DFT results

Within r²SCAN, the (20-21) face of InHf3N2 (P6_3/mmc) is found to have a specific surface energy of 1.72 J/m^2.
The (331) face of TaIrSn (F-43m) was studied in r²SCAN (remark: may be polar), where its specific surface energy equals 2.36 J/m^2.
Within r2SCAN+U, the (100) face of perovskite SmTiO3 (outermost layer 2 O, subsurface Sm) is found to have a specific surface energy of 1.35 J/m^2.
Within r²SCAN, the (203) face of Tl2Ca2O5 (C2/m) is found to have a specific surface energy of 1.02 J/m^2.
Within DFT-LDA, the (2-1-11) face of WAlSi (P3_212) is found to have a specific surface energy of 2.38 J/m^2.
The (10-10) face of Zr5CuSb3 (P6_3/mcm) was studied in r²SCAN, where its specific surface energy equals 1.24 J/m^2.
The (100) face of BaIn4Bi2 (P4_2/mnm) (9.1 Å thin film) was studied in GGA-PBEsol, where its specific surface energy equals 0.42 J/m^2.
Within r²SCAN, the (11-20) surface of SrNiAl2 (R-3m) (8.3 Å film) is found to have a specific surface energy of 1.14 J/m^2.